When CuRa2Ge2O7 in #113 is calculated with r2SCAN+U, the electron occupation of the 3d subshell per copper atom is 9.2, the normalized first moment of the occupied Cu 3d projected density of states about the VBM is -2.84 eV, the electron occupation of the 4s subshell per germanium atom is 0.5, the normalized first moment of the occupied Ge 4s projected density of states about the VBM is -6.71 eV, the electron occupation of the 4p subshell per germanium atom is 1.0 and the normalized first moment of the occupied Ge 4p projected density of states about the VBM is -3.65 eV.
We ran r2SCAN+rVV10 on P3121 BeF2(10-11) on Pm-3m ScF3(110) and found that its work of separation is 1.14 J/m², its shortest nearest-neighbour distance across the interface is 1.54 Å and its interfacial dipole energy is -0.248 eV.